Computed values

According to GGA-PBEsol, Be3SeTe2 (Cc) has a cell volume V of 486.6 Å³ and a number of atoms in the cell of 24.